hexagonal Sr₃AsN [P6₃/mmc, #194] was studied in HSE06 hybrid DFT, where its total spin moment equals 0.00 μB/formula unit. Within r²SCANh, double perovskite Ba2CdWO6 [Fm-3m] is found to have a total spin moment of 0.00 μB/formula unit. orthorhombic Pd₃CoFe₄B₄ [Amm2, #38] was studied in DFT (PBEsol) (remark: another spin order may be lower), where its total spin moment equals 9.60 μB/formula unit. Within r2SCAN meta-GGA, tetragonal Zn₂KSb₂ [I4/mmm, #139] is found to have a total spin moment of 0.00 μB/formula unit.